- Ag3Au4 (No. 71): r²SCAN energy above the convex hull 1 meV per atom, cohesive energy (E_coh) 3.26 eV atom⁻¹, density of states at the Fermi level 0.25 per eV per atom, bare Sommerfeld coefficient 4.06 mJ/(mol K²), crystallographic density D_x 15.15 g cm⁻³, formation energy per atom including spin-orbit coupling -0.070 eV atom⁻¹
- CrFe5Pt6 (No. 65): r²SCAN energy above the convex hull 8 meV per atom, cohesive energy (E_coh) 5.43 eV atom⁻¹, density of states at the Fermi level 0.63 per eV per atom, bare Sommerfeld coefficient 17.8 mJ/(mol K²), crystallographic density D_x 14.86 g cm⁻³, formation energy per atom including spin-orbit coupling -0.342 eV atom⁻¹
- TaPd3Au (No. 12): r²SCAN energy above the convex hull 80 meV per atom, cohesive energy (E_coh) 5.05 eV atom⁻¹, density of states at the Fermi level 0.40 per eV per atom, bare Sommerfeld coefficient 4.75 mJ/(mol K²), crystallographic density D_x 14.45 g cm⁻³, formation energy per atom including spin-orbit coupling -0.323 eV atom⁻¹
- SrAgAu2Ga2 (No. 164): r²SCAN energy above the convex hull 35 meV per atom, cohesive energy (E_coh) 3.36 eV atom⁻¹, density of states at the Fermi level 0.34 per eV per atom, bare Sommerfeld coefficient 4.80 mJ/(mol K²), crystallographic density D_x 9.54 g cm⁻³, formation energy per atom including spin-orbit coupling -0.509 eV atom⁻¹
- Sc5Zn3 (No. 123): r²SCAN energy above the convex hull 35 meV per atom, cohesive energy (E_coh) 3.36 eV atom⁻¹, density of states at the Fermi level 0.68 per eV per atom, bare Sommerfeld coefficient 12.88 mJ/(mol K²), crystallographic density D_x 4.32 g cm⁻³
- Pr6Fe13Ge (No. 140): r²SCAN energy above the convex hull 32 meV per atom, density of states at the Fermi level 0.74 per eV per atom, bare Sommerfeld coefficient 35.0 mJ/(mol K²), crystallographic density D_x 7.12 g cm⁻³, non-4f contribution to the total magnetic moment 0.00 μB per formula unit
- Au6Al2Sn (C2/m): r²SCAN energy above the convex hull 53 meV per atom, cohesive energy (E_coh) 3.64 eV atom⁻¹, density of states at the Fermi level 0.30 per eV per atom, bare Sommerfeld coefficient 6.30 mJ/(mol K²), crystallographic density D_x 13.19 g cm⁻³, formation energy per atom including spin-orbit coupling -0.206 eV atom⁻¹
- Ba2Rh2Ga3 (No. 12): r²SCAN energy above the convex hull 64 meV per atom, cohesive energy (E_coh) 3.96 eV atom⁻¹, density of states at the Fermi level 0.47 per eV per atom, bare Sommerfeld coefficient 7.70 mJ/(mol K²), crystallographic density D_x 7.11 g cm⁻³
- FePtO4 (No. 109): r2SCAN+U energy above the convex hull 30 meV per atom, density of states at the Fermi level 0.22 per eV per atom, bare Sommerfeld coefficient 3.18 mJ/(mol K²), crystallographic density D_x 8.14 g cm⁻³, formation energy per atom including spin-orbit coupling -1.062 eV atom⁻¹
- Pd2CuAg (No. 123): r²SCAN energy above the convex hull 60 meV per atom, cohesive energy (E_coh) 3.78 eV atom⁻¹, density of states at the Fermi level 0.41 per eV per atom, bare Sommerfeld coefficient 3.88 mJ/(mol K²), crystallographic density D_x 10.86 g cm⁻³
- ZrNiZn2 (No. 216): r²SCAN energy above the convex hull 50 meV per atom, cohesive energy (E_coh) 3.66 eV atom⁻¹, density of states at the Fermi level 0.37 per eV per atom, bare Sommerfeld coefficient 3.52 mJ/(mol K²), crystallographic density D_x 7.93 g cm⁻³
- NbGaGe (Cmcm): r²SCAN energy above the convex hull 13 meV per atom, cohesive energy (E_coh) 4.74 eV atom⁻¹, density of states at the Fermi level 0.24 per eV per atom, bare Sommerfeld coefficient 1.71 mJ/(mol K²), crystallographic density D_x 8.00 g cm⁻³
- Nd3Co4Sn13 (No. 223): r²SCAN (remark: 4f levels left out) energy above the convex hull 38 meV per atom, density of states at the Fermi level 0.36 per eV per atom, bare Sommerfeld coefficient 17.0 mJ/(mol K²), crystallographic density D_x 8.36 g cm⁻³, formation energy per atom including spin-orbit coupling -0.280 eV atom⁻¹
- Mg3PtBi (No. 11): r²SCAN energy above the convex hull 91 meV per atom, cohesive energy (E_coh) 3.10 eV atom⁻¹, density of states at the Fermi level 0.25 per eV per atom, bare Sommerfeld coefficient 3.00 mJ/(mol K²), crystallographic density D_x 6.99 g cm⁻³, formation energy per atom including spin-orbit coupling -0.453 eV atom⁻¹
- Y2RhIr4Ge3 (No. 115): r²SCAN energy above the convex hull 81 meV per atom, cohesive energy (E_coh) 6.14 eV atom⁻¹, density of states at the Fermi level 0.43 per eV per atom, bare Sommerfeld coefficient 10.2 mJ/(mol K²), crystallographic density D_x 11.89 g cm⁻³, formation energy per atom including spin-orbit coupling -0.744 eV atom⁻¹
- InGa8 (No. 139): r²SCAN energy above the convex hull 137 meV per atom, cohesive energy (E_coh) 2.65 eV atom⁻¹, density of states at the Fermi level 0.33 per eV per atom, bare Sommerfeld coefficient 6.93 mJ/(mol K²), crystallographic density D_x 6.59 g cm⁻³
- CaMg14Ga (No. 38): r²SCAN energy above the convex hull 59 meV per atom, cohesive energy (E_coh) 1.82 eV atom⁻¹, density of states at the Fermi level 0.43 per eV per atom, bare Sommerfeld coefficient 16.2 mJ/(mol K²), crystallographic density D_x 2.03 g cm⁻³
- Ag3AuI8 (No. 12): r2SCAN+rVV10 energy above the convex hull 20 meV per atom, cohesive energy (E_coh) 2.22 eV atom⁻¹, density of states at the Fermi level 0.59 per eV per atom, bare Sommerfeld coefficient 16.7 mJ/(mol K²), crystallographic density D_x 6.23 g cm⁻³, formation energy per atom including spin-orbit coupling -0.137 eV atom⁻¹
- Ta4Nb2Mo (No. 2): r²SCAN energy above the convex hull 38 meV per atom, cohesive energy (E_coh) 7.22 eV atom⁻¹, density of states at the Fermi level 1.09 per eV per atom, bare Sommerfeld coefficient 17.99 mJ/(mol K²), crystallographic density D_x 13.52 g cm⁻³, formation energy per atom including spin-orbit coupling -0.038 eV atom⁻¹
- SrZnSn (P63/mmc): r²SCAN energy above the convex hull 0.0 meV per atom, cohesive energy (E_coh) 2.80 eV atom⁻¹, density of states at the Fermi level 0.13 per eV per atom, bare Sommerfeld coefficient 0.93 mJ/(mol K²), crystallographic density D_x 5.33 g cm⁻³, formation energy per atom including spin-orbit coupling -0.621 eV atom⁻¹
- SrRh2Sn2 (No. 129): r²SCAN energy above the convex hull 0.0 meV per atom, cohesive energy (E_coh) 4.52 eV atom⁻¹, density of states at the Fermi level 0.49 per eV per atom, bare Sommerfeld coefficient 5.75 mJ/(mol K²), crystallographic density D_x 7.95 g cm⁻³, formation energy per atom including spin-orbit coupling -0.676 eV atom⁻¹
- SrCa3Mg8 (No. 160): r²SCAN energy above the convex hull 7 meV per atom, cohesive energy (E_coh) 1.93 eV atom⁻¹, density of states at the Fermi level 0.65 per eV per atom, bare Sommerfeld coefficient 18.5 mJ/(mol K²), crystallographic density D_x 1.91 g cm⁻³
- BaEuAg2S2F2 (No. 99): r²SCAN energy above the convex hull 38 meV per atom, cohesive energy (E_coh) 4.44 eV atom⁻¹, density of states at the Fermi level 0.24 per eV per atom, bare Sommerfeld coefficient 4.56 mJ/(mol K²), crystallographic density D_x 6.39 g cm⁻³
- Fe3Rh2Pt (P4/mmm): r²SCAN energy above the convex hull 39 meV per atom, cohesive energy (E_coh) 5.32 eV atom⁻¹, density of states at the Fermi level 0.52 per eV per atom, bare Sommerfeld coefficient 7.32 mJ/(mol K²), crystallographic density D_x 11.71 g cm⁻³, formation energy per atom including spin-orbit coupling -0.224 eV atom⁻¹